DFT results

r2SCAN gives Cd₃Mg₂SeSTe₃ (C222₁) a unit cell volume of 1247 Å³ and a number of atoms in the cell of 40.
PBE gives Sn₂Cu₃Co₃ (Pmm2) (remark: doubtful) a unit cell volume of 111.0 Å³ and a number of formula units Z of 1.
r2SCAN+D3(BJ) gives RhPd (I41/amd) a unit cell volume of 112.5 Å³ and a number of atoms in the cell of 8.
PET-MAD-S 1.6 (machine-learned potential) gives AlPt₂TiSr (I4̄m2) a unit cell volume (10 atoms) of 203.4 Å³.